Al3AsTe4Zn (P1, #1)
functional: HSE06
computed smallest direct gap: 2.490 eV

MoTa3 (P4/nmm, #129), (001) slab, 13.0 Å film
functional: HSE06
computed energy band gap: 0.00 eV